compound	space group	functional	min. optical phonon freq. (Γ point) [cm^-1]	ω<sub>max</sub>(Γ) without LO-TO splitting [cm^-1]
CaNi<sub>2</sub>GeAs	I4mm	r²SCAN	69	252